DFT results

| formula | symmetry | functional | result |
|---|---|---|---|
| NiRh$_2$Ir$_9$ | P4/mmm | r²SCAN | unit cell volume 166.7 Å³; number of formula units Z 1 |
| YScAg | I4mm | PBEsol | unit cell volume (6 atoms) 140.6 Å³ |
| Ho2CrO6 | C2/c | r²SCAN | unit cell volume 431.6 Å³; number of formula units Z 4 |
| Sr$_3$Mg$_2$Al$_7$ | R$\bar{3}$m | r²SCAN | unit cell volume (hexagonal axes, 36 atoms) 830.2 Å³; volume per atom 23.06 Å³ |
| HgZn$_4$S$_5$ | R3m | Stillinger-Weber (force field) | unit cell volume (hexagonal axes) 624.0 Å³; number of formula units Z 3; volume per atom 20.80 Å³ |
| Ga$_2$Al$_3$As$_4$P | R3m | PBE+D3(BJ) | unit cell volume (hexagonal axes) 673.3 Å³; number of formula units Z 3 |
| 4Hb-TaSe2 | P63/mmc | r²SCAN | unit cell volume (Z = 4) 277.2 Å³; volume per atom 23.10 Å³ |
| B2 MnNi | Pm$\bar{3}$m | r²SCAN | unit cell volume (2 atoms) 24.92 Å³; volume per atom 12.46 Å³ |
| TiGe | F$\bar{4}$3m | PW91 | unit cell volume (8 atoms) 201.2 Å³ |
| La$_4$N$_3$ | Pm$\bar{3}$m | PET-MAD-S 1.6 (machine-learned potential) | unit cell volume 144.6 Å³; number of formula units Z 1; volume per atom 20.66 Å³ |
| B$_6$As$_3$S | P$\bar{3}$m1 | r2SCAN+rVV10 | unit cell volume 294.2 Å³; number of atoms in the cell 20 |
| FeSi | I$\bar{4}$m2 | r²SCAN | unit cell volume (4 atoms) 52.80 Å³ |
| KAlSeTe | I212121 | PET-MAD-S 1.6 (machine-learned potential) | unit cell volume 524.9 Å³; number of formula units Z 4; volume per atom 32.81 Å³ |
| BaSr$_3$Sn$_2$Te$_6$ | Cm | PBEsol | unit cell volume (24 atoms) 853.9 Å³ |
| Mg$_4$CdS$_5$ | R3m | PBEsol | unit cell volume (hexagonal axes) 689.4 Å³; number of formula units Z 3; volume per atom 22.98 Å³ |
| AlN | P6$_3$/mmc | r²SCAN | unit cell volume (4 atoms) 33.65 Å³ |
| Mo$_3$Se$_2$S$_2$Te$_2$ | Cm | rVV10 | unit cell volume 395.9 Å³; number of formula units Z 2 |
| Ag$_3$Al$_2$GaSe$_6$ | C2 | LDA | unit cell volume (Z = 2) 563.6 Å³ |
| BaPdO$_3$ | C2/m | PBEsol | unit cell volume 292.4 Å³; number of formula units Z 4 |
| Ta$_4$Mo | I4/m | PBEsol | unit cell volume 171.5 Å³; number of formula units Z 2; volume per atom 17.15 Å³ |
| Na$_3$(CO$_3$)Cl | R$\bar{3}$c | r²SCAN | unit cell volume (hexagonal axes) 679.2 Å³; number of formula units Z 6 |
| ordered Mg$_{0.25}$Zn$_{0.75}$O | P3m1 | PBEsol | unit cell volume 94.45 Å³; number of atoms in the cell 8 |
| cubic CsPbI$_3$ | - | r²SCAN | unit cell volume (Z = 1) 256.0 Å³; volume per atom 51.19 Å³ |
| Cd$_3$ZnS$_2$Se$_2$ | I4/mmm | PET-OMAD-S (machine-learned potential) | unit cell volume (16 atoms) 322.4 Å³ |
| CsRb$_2$LuTe$_3$ | C2/m | HSEsol | unit cell volume 1354 Å³; number of formula units Z 4; volume per atom 48.37 Å³ |
| Bi$_3$Mn$_4$O$_{12}$(NO$_3$) | P312 | r2SCAN+U+rVV10 | unit cell volume (23 atoms) 277.8 Å³ |
| Li$_2$MgB$_4$C$_4$ | C2/m | r2SCAN+rVV10 | unit cell volume (Z = 8) 741.0 Å³; volume per atom 8.420 Å³ |
| Mn$_2$Ge | Pnma | r²SCAN | unit cell volume (Z = 4) 179.9 Å³ |
| BaCu2VS4 | I222 | HSE06 | unit cell volume (16 atoms) 368.9 Å³; volume per atom 23.06 Å³ |
| CuPdIn | C2/m | SG4 | unit cell volume 185.2 Å³; number of formula units Z 4; volume per atom 15.43 Å³ |
| ordered Cd$_{0.75}$Hg$_{0.25}$Se | I$\bar{4}$2m | r2SCAN0 | unit cell volume (16 atoms) 457.6 Å³ |
| ordered GeS$_{0.5}$Te$_{0.5}$ | P4/mmm | PBE | unit cell volume (4 atoms) 95.76 Å³; volume per atom 23.94 Å³ |